{"compound": "In5Al3P4Sb4", "space_group": "R3m", "method": "DFT (PBEsol)", "cell volume (hexagonal axes, 48 atoms) [Å³]": 1333}
{"compound": "barium europium telluride BaEuTe4", "space_group": "No. 125", "method": "DFT (PBE)", "cell volume (Z = 2) [Å³]": 433.0, "volume per atom [Å³]": 36.08}
{"compound": "1T-HfSe2", "space_group": "P-3m1", "method": "optB88-vdW", "unit-cell volume [Å³]": 76.11, "number of formula units Z": 1}
{"compound": "ε-Ti2N", "space_group": "P42/mnm", "method": "r2SCAN meta-GGA", "cell volume (6 atoms) [Å³]": 73.62, "volume per atom [Å³]": 12.27}
{"compound": "Na3Ba3Sb2Bi", "space_group": "No. 189", "method": "optB88-vdW", "unit cell volume (Z = 1) [Å³]": 320.6}
{"compound": "Ag-Al compound AgAl5", "space_group": "No. 10", "method": "DFT (PBE)", "unit cell volume [Å³]": 100.6, "number of atoms in the cell": 6, "volume per atom [Å³]": 16.77}
{"compound": "sodium mercury phosphide Na4HgP2", "space_group": "No. 166", "method": "r²SCAN+rVV10", "conventional cell volume (hexagonal axes) [Å³]": 539.7, "number of atoms in the cell": 21, "volume per atom [Å³]": 25.70}
{"compound": "Mo-Ru compound Mo2Ru3", "space_group": "No. 166", "method": "SevenNet-0 (machine-learned potential)", "unit cell volume (hexagonal axes, Z = 3) [Å³]": 221.8}
{"compound": "tantalum cobalt sulfide TaCo3S4", "space_group": "No. 215", "method": "BEEF-vdW", "remark": "not the ground state; doubtful: the cells may be in different spin or electronic states, so their differences needn't come from the stated change", "conventional cell volume [Å³]": 159.1, "number of formula units Z": 1, "volume per atom [Å³]": 19.89}
{"compound": "AuCuSn8", "space_group": "C222", "method": "DFT (PBEsol)", "remark": "doubtful: the k-mesh, or the interpolation on it, may be too coarse", "conventional cell volume [Å³]": 482.1, "number of atoms in the cell": 20, "volume per atom [Å³]": 24.10}
{"compound": "spinel Al2HgS4", "method": "r2SCAN meta-GGA", "conventional cell volume [Å³]": 1096, "number of formula units Z": 8}
{"compound": "barium yttrium oxide BaY2O2", "space_group": "No. 139", "method": "SevenNet-0 (machine-learned potential)", "remark": "doubtful: it relaxed to a cell whose proportions differ from the given one's by over 8%", "volume of the unit cell (Z = 2) [Å³]": 265.9}
{"compound": "ZrZnAgCuSe4", "space_group": "No. 5", "method": "DFT (PBEsol)", "volume of the conventional unit cell [Å³]": 382.8, "number of atoms in the cell": 16}
{"compound": "LaY2LuO6", "space_group": "P3m1", "method": "MACE-MPA-0 (machine-learned potential)", "unit cell volume [Å³]": 142.2, "number of atoms in the cell": 10}
{"compound": "M′-TaSmO4", "method": "r2SCAN meta-GGA", "volume of the unit cell [Å³]": 154.0, "number of formula units Z": 2}
{"compound": "Au-Cu-Zn compound AuCu2Zn", "space_group": "No. 139", "method": "DFT (PBEsol)", "volume of the unit cell [Å³]": 106.7, "number of formula units Z": 2}
{"compound": "AcCs3Sb2O6", "space_group": "No. 164", "method": "r²SCAN+rVV10", "unit-cell volume [Å³]": 283.2, "number of formula units Z": 1}
{"compound": "Y5RhSe4", "space_group": "I4/mmm", "method": "r2SCAN meta-GGA", "conventional cell volume [Å³]": 479.0, "number of atoms in the cell": 20}
{"compound": "TaCrIrNi", "space_group": "Pmmm", "method": "PET-OMat-S (machine-learned potential)", "unit cell volume [Å³]": 55.00, "number of atoms in the cell": 4, "volume per atom [Å³]": 13.75}
{"compound": "zirconium selenide ZrSe", "space_group": "No. 189", "method": "r2SCAN meta-GGA", "unit cell volume (Z = 3) [Å³]": 136.2}
{"compound": "FeTe2O5Br", "space_group": "P21/c", "method": "revPBE+D3", "remark": "D3 may have made this false", "unit cell volume [Å³]": 1203, "number of atoms in the cell": 72}
{"compound": "Pd5Ag4", "space_group": "I4/mmm", "method": "r2SCAN meta-GGA", "conventional cell volume [Å³]": 286.0, "number of atoms in the cell": 18}
{"compound": "Li2CdI4", "space_group": "P-42m", "method": "r²SCAN+D3(BJ)-ATM", "unit-cell volume [Å³]": 252.0, "number of formula units Z": 1, "volume per atom [Å³]": 36.00}
{"compound": "scandium zirconium cobalt germanide ScZrCoGe4", "space_group": "No. 63", "method": "DFT (PBE)", "unit cell volume (Z = 4) [Å³]": 483.6}